## T′-samarium cuprate
GGA-PBEsol results
cell volume: 175.9 Å³
number of atoms in the cell: 14

## CuIr7 [Fm-3m]
GGA-PBEsol results
unit cell volume (Z = 4): 442.2 Å³

## C6H9AlF3NO [P21/c]
rVV10 results
remark: doubtful: two programs disagree under rVV10
cell volume V: 822.7 Å³
number of formula units Z: 4
volume per atom: 9.794 Å³

## Rb2Zn3O4 [C2/c]
r2SCAN meta-GGA results
unit-cell volume: 555.8 Å³
number of formula units Z: 4

## CaAg4Sb2 [R-3m]
GGA-PBEsol results
cell volume V (hexagonal axes, Z = 3): 447.7 Å³
volume per atom: 21.32 Å³

## Zr2CuAl [Amm2]
r2SCAN meta-GGA results
cell volume V: 149.4 Å³
number of formula units Z: 2

## Cd3ZnTe4 [P-43m]
Stillinger-Weber (force field) results
unit cell volume: 260.2 Å³
number of atoms in the cell: 8
volume per atom: 32.52 Å³

## C10H6O6 [C2/c]
HSE06+D3(BJ) results
unit cell volume (Z = 4): 899.6 Å³

## half-Heusler TiNiSb
LAK results
unit cell volume (12 atoms): 214.6 Å³

## ScZrCdB3 [P-3m1]
r2SCAN meta-GGA results
cell volume: 157.7 Å³
number of formula units Z: 2

## K2WAgF6 [Fm-3m]
CHGNet 0.3.0 (machine-learned potential) results
volume of the unit cell (40 atoms): 761.9 Å³

## FeSc2TaS6 [P-31m]
r2SCAN+rVV10 results
volume of the unit cell: 194.4 Å³
number of atoms in the cell: 10